Computed values

* TiN(001)/TiO$_{2}$(110) (brookite structure): r²SCAN+rVV10 interface spacing 1.96 Å
* Ru(0001)/LaScO$_{3}$(001) (orthorhombic perovskite type): r²SCAN+rVV10 interface spacing 1.72 Å
* W(110) on NaCl(001) (rock salt structure): r²SCAN+rVV10 interface spacing 2.98 Å
* Ir(001)/AlF$_{3}$(11$\bar{2}$0) (rhombohedral trifluoride type): r²SCAN+rVV10 interface spacing 2.10 Å
* Pd(001)/ZnGa$_{2}$O$_{4}$(001) (spinel type): r²SCAN+rVV10 interface spacing 1.54 Å
* Zn(0001) on GaN(11−20) (wurtzite structure): r²SCAN+rVV10 interface spacing 2.26 Å
* CuZn(110)/ZrO$_{2}$(111) (baddeleyite structure): r²SCAN+rVV10 interface spacing 1.93 Å
* NiAl(110)/AlF$_{3}$(01$\bar{1}$2) (rhombohedral trifluoride type): r²SCAN+rVV10 interface spacing 2.04 Å